{"compound": "BaRu2Sb2", "space_group": "I4/mmm, no. 139", "method": "PBEsol+DMFT", "Sommerfeld coefficient γ [mJ/(mol K²)]": 3.940}
{"compound": "PbMoSe4", "space_group": "P-1, no. 2", "method": "PBEsol+DMFT", "Sommerfeld coefficient γ [mJ/(mol K²)]": 0.948}
{"compound": "NbTa2", "space_group": "Fd-3m, no. 227", "method": "PBEsol+DMFT", "Sommerfeld coefficient γ [mJ/(mol K²)]": 10.062}
{"compound": "Co3CuNi4", "space_group": "P4/mmm, no. 123", "method": "PBEsol+DMFT", "Sommerfeld coefficient γ [mJ/(mol K²)]": 145.44}